Computed values

We ran r2SCAN on Au<sub>4</sub>CuMg<sub>2</sub>La (#166) and found that its unit cell volume (hexagonal axes) is 475.0 Å³ and its number of formula units Z is 3. We ran r2SCAN on Al<sub>2</sub>NiY (#63) and found that its conventional cell volume (16 atoms) is 283.4 Å³.